YRh4Ag (No. 216) was studied in r²SCAN, where its cell volume (Z = 4) equals 400.1 Å³.

Within r²SCAN, Ca2SiB7 (No. 65) is found to have a unit cell volume (40 atoms) of 466.4 Å³ and a volume per atom of 11.66 Å³.

MnSe (No. 194) was studied in PBEsol, where its volume of the unit cell equals 70.98 Å³, its number of formula units Z equals 2 and its volume per atom equals 17.75 Å³.

AlGa3As4 (P-4m2) was studied in GFN1-xTB (tight binding), where its unit cell volume equals 187.3 Å³, its number of atoms in the cell equals 8 and its volume per atom equals 23.41 Å³.

NiB2SiO6 (No. 148) was studied in GAM, where its cell volume V (hexagonal axes, 30 atoms) equals 253.1 Å³.

Within r2SCAN+rVV10, Cs2PdI6 (No. 139) is found to have a unit cell volume of 724.0 Å³ and a number of atoms in the cell of 18.

Ni2BiPTe2 (No. 6) was studied in rVV10, where its cell volume V equals 136.5 Å³ and its number of atoms in the cell equals 6.

Within PET-OMat-S (machine-learned potential), In2GaAlSe3S3 (No. 1) is found to have a unit-cell volume of 223.8 Å³ and a number of formula units Z of 1.

In2AlPAs2 (P-3m1) was studied in r²SCAN, where its unit cell volume (6 atoms) equals 123.9 Å³.

Hf2ZrPd4Ge2Si2 (No. 71) was studied in HSE06, where its volume of the unit cell equals 358.3 Å³ and its number of formula units Z equals 2.

Ta4Ru3Co (I4/mmm) was studied in SevenNet-0 (machine-learned potential), where its unit cell volume (16 atoms) equals 254.8 Å³.

Ba4Nb2TeO12 (No. 160) was studied in r²SCAN, where its unit-cell volume (hexagonal axes) equals 825.4 Å³ and its number of formula units Z equals 3.

CdHfO3 (No. 148) was studied in SevenNet-0 (machine-learned potential), where its volume of the unit cell (hexagonal axes) equals 407.0 Å³, its number of formula units Z equals 6 and its volume per atom equals 13.57 Å³.

Within r2SCAN+rVV10, CaMgTe2 (No. 122) is found to have a cell volume of 609.8 Å³, a number of atoms in the cell of 16 and a volume per atom of 38.11 Å³.

Within r²SCAN, Ca3Mn5N8 (P-4) is found to have a cell volume V of 202.7 Å³ and a number of formula units Z of 1.

Within r2SCAN+D3(BJ), Cd4Hg2Se2TeS3 (No. 5) is found to have a unit cell volume (24 atoms) of 666.4 Å³.

Within PBE, MgHfHg6 (P-6m2) is found to have a unit cell volume (Z = 1) of 177.9 Å³.

CaNi2In2 (P-1) was studied in PET-OMat-S (machine-learned potential), where its unit cell volume (Z = 1) equals 102.5 Å³ and its volume per atom equals 20.51 Å³.

Within SevenNet-0 (machine-learned potential), cubic InN is found to have a conventional cell volume (8 atoms) of 129.5 Å³.

Within AM05, YCu (No. 221) is found to have a volume of the conventional unit cell of 39.50 Å³ and a number of atoms in the cell of 2.

Within PBEsol, V2Co (No. 140) is found to have a cell volume V (Z = 4) of 146.4 Å³.

Ag2Cu2PF (P4mm) was studied in r²SCAN, where its unit cell volume equals 93.83 Å³ and its number of formula units Z equals 1.

Within r2SCAN+rVV10, GaN (No. 194) is found to have a cell volume V (Z = 2) of 60.76 Å³.

Within r2SCAN+rVV10, V3MnSe8 (No. 166) (remark: not the ground state) is found to have a unit-cell volume (hexagonal axes, 36 atoms) of 766.6 Å³ and a volume per atom of 21.30 Å³.

Mn2Ga5 (P4/mbm) was studied in PBEsol, where its unit cell volume equals 198.2 Å³, its number of atoms in the cell equals 14 and its volume per atom equals 14.16 Å³.

Sc2SbSe (No. 123) was studied in TPSS, where its volume of the unit cell (Z = 1) equals 92.05 Å³ and its volume per atom equals 23.01 Å³.

Within r²SCAN, Ag2ZnIn2S5 (No. 8) is found to have a volume of the conventional unit cell (20 atoms) of 470.2 Å³ and a volume per atom of 23.51 Å³.

Within r²SCAN, Th3O4Br4 (No. 12) is found to have a unit cell volume of 559.7 Å³, a number of atoms in the cell of 22 and a volume per atom of 25.44 Å³.

Within r²SCAN, SrPbH2O2ClBr (No. 156) is found to have a unit cell volume of 155.7 Å³, a number of atoms in the cell of 8 and a volume per atom of 19.47 Å³.

Within r²SCAN, Pd3In7 (Im-3m) is found to have a unit cell volume (Z = 4) of 858.0 Å³.

Within PBEsol, TaVC2 (P4/mmm) is found to have a unit cell volume of 39.98 Å³ and a number of atoms in the cell of 4.

Ba3ZnN2O (No. 123) was studied in revTPSS, where its unit-cell volume equals 153.5 Å³ and its number of atoms in the cell equals 7.